Task: estimate the PET-OMAD-S (machine-learned potential) result for trigonal PbCdAu3 in P3m1.
Answer: volume of the unit cell 107.3 Å³ and number of formula units Z 1